Computed values

compound; space group; theory; result
Ag2CuO4; I41/a; r2SCAN+U; unit cell volume (Z = 4) 397.9 Å³
quartz (SiO2); P3_221, trigonal; GGA-PBE; "volume of the unit cell (Z = 3) 120.4 Å³; volume per atom 13.38 Å³"
Heusler AlZrPd2; Fm-3m, cubic; vdW-DF2; "unit cell volume 288.3 Å³; number of formula units Z 4; volume per atom 18.02 Å³"
CuBaP; P6_3/mmc, hexagonal; r²SCAN; "volume of the unit cell 140.0 Å³; number of atoms in the cell 6"
Mo4P3; Pnma, orthorhombic; r²SCAN; "unit-cell volume 804.2 Å³; number of atoms in the cell 56"
Ag2EuO2; I4_1/amd, tetragonal; PBE+U; "unit cell volume 345.6 Å³; number of atoms in the cell 20; volume per atom 17.28 Å³"
In2YSe4; R-3m, rhombohedral; r2SCAN+rVV10; "cell volume V (hexagonal axes) 612.6 Å³; number of formula units Z 3"
Rh2Ti; P2/m, monoclinic; DFT-LDA; cell volume V (Z = 2) 82.37 Å³
β-GaNi; -; GGA-PBEsol; "unit cell volume 23.92 Å³; number of formula units Z 1"
NiLiO6Cl; P312, trigonal; PET-MAD-S 1.6 (machine-learned potential); "cell volume 84.86 Å³; number of atoms in the cell 9; volume per atom 9.429 Å³"
Cd6BeSe5Te2; R3m, rhombohedral; r²SCAN; unit-cell volume (hexagonal axes, Z = 3) 1212 Å³
ScPO4; I-4, tetragonal; GGA-PBE; unit cell volume (12 atoms) 264.3 Å³
AlIn4As5; R3m, rhombohedral; GGA-PBEsol; unit cell volume (hexagonal axes, 30 atoms) 811.9 Å³
Al3Au2Ge; R3m, rhombohedral; r²SCAN; unit cell volume (hexagonal axes, Z = 3) 329.8 Å³
V5TaC6; C2/m, monoclinic; PET-OMAD-S (machine-learned potential); "volume of the conventional unit cell 219.4 Å³; number of atoms in the cell 24"
HgZn4STe4; R3m, rhombohedral; HSE; "cell volume V (hexagonal axes) 850.2 Å³; number of atoms in the cell 30; volume per atom 28.34 Å³"